When the point defect Vac_V^0 in ZnRu3V2 (P4/mmm, tetragonal) (V-rich chemical potentials) is calculated with r²SCAN, the unrelaxed formation energy is 2.91 eV. When the point defect V_O^0 in hexagonal ZrO (O-rich chemical potentials) is calculated with r²SCAN, the unrelaxed formation energy is 5.87 eV and the change of net moment is 0.0 μB.